First-principles data

Crystal	Symmetry	Case	Method	Calculated band gap [eV]
PbZn3SSe3	P3m1, trigonal	on the lattice of CdZn3SSe3	HSE06 hybrid DFT	1.6